Co4Ti3Al (Im-3m) by PBEsol+DMFT => Sommerfeld coefficient 44.304 mJ/(mol K²)